Simulation summary

Experimentally, Co2P (rhomb, Pnma) has a standard entropy of 77.4 J/(mol K) (298 K). cobalt phosphide (Co<sub>2</sub>P) (Fm-3m, #225) was studied in PBEsol, harmonic, where its ratio of upper to lower edge frequency of the lowest phonon band gap (PBEsol, 1 if no gap) equals 1.3, its harmonic ZPVE at the GGA-PBEsol level equals 53.9 meV atom⁻¹ and its PBEsol vibrational entropy S<sub>vib</sub> at 298 K equals 61.8 J/(mol K).
delafossite YCuO2 (R-3m) was studied in PET-OMAD-S (machine-learned potential), where its min. optical phonon freq. at Γ (imag. as negative) equals 139.1 cm^-1, its directionally averaged linear coefficient of thermal expansion (CTE) at room temperature equals 2.691 ppm/K, its linear thermal expansivity normal to the c-axis at room temperature equals -1.869 ppm/K, its linear thermal expansion coefficient parallel to the c axis at room temperature equals 11.81 ppm/K, its overall Grueneisen parameter (T = 300 K) equals 0.433 and its heat capacity at constant pressure (300 K) equals 81.28 J/(mol K).
Within harmonic phonons (r²SCAN+U, with PBEsol+U's Born charges), La7Mo7O30 (R-3) is found to have a S<sub>vib</sub> (298 K, r2SCAN+U) of 928 J/(mol K), a minimum phonon frequency over cell-doubling q-points calculated with r2SCAN+U (negative values indicate imaginary modes) of 43 cm^-1, a ratio of upper to lower edge of the lowest phonon band gap (r2SCAN+U, 1 if no gap) of 1.04, a r2SCAN+U wavenumber of the highest optical mode at Γ excluding the non-analytical term of 877 cm^-1, a r2SCAN+U most negative phonon frequency (0 if no imaginary modes) of 0 cm^-1 and a softest zone-centre optic mode frequency (r²SCAN+U, negative when imaginary) of 63 cm^-1.
Within PBEsol, hafnium silicide (Hf<sub>2</sub>Si) (I4/mcm, #140) is found to have a S_298.15 of 95.43 J/(mol K).
KNbO2 (P63/mmc) was studied in PBEsol, where its heat capacity at constant pressure (300 K) equals 79.88 J/(mol K), its S_298.15 equals 74.20 J/(mol K) and its static refractive index n(0) averaged over directions equals 2.895.
Within a learned potential, harmonic, on a structure that the potential relaxed and DFT didn't, B<sub>3</sub>Ca<sub>4</sub>LiO<sub>9</sub> (Cc, #9) is found to have an upper edge divided by lower edge of the lowest-frequency gap in the phonon spectrum computed with a machine-learning force field (1 without a gap) of 1.03, an E<sub>ZP</sub> (ML potential) of 90.9 meV atom⁻¹ and a harmonic lattice entropy at 298 K from ML force field phonons of 277 J/(mol K).
CsNb2HO5 (Pna21) was studied in a learned potential, harmonic, at constant volume, on a structure that the potential relaxed and DFT didn't, where its harmonic heat capacity at 298 K by a learned potential equals 162.0 J/(mol K).
Within a learned potential, harmonic, on a structure that the potential relaxed and DFT didn't, LiCoAs (Pnma) (element: Li) is found to have an upper edge divided by lower edge of the lowest-frequency gap in the phonon spectrum computed with a machine-learning force field (1 without a gap) of 1, an E<sub>ZP</sub> (ML potential) of 44.8 meV atom⁻¹, a harmonic lattice entropy at 298 K from ML force field phonons of 75.3 J/(mol K), an average vibrational frequency of Li from a machine-learning potential of 322 cm^-1 and a MLIP-predicted per-axis RMS thermal displacement of Li atoms at 298 K of 0.121 Å.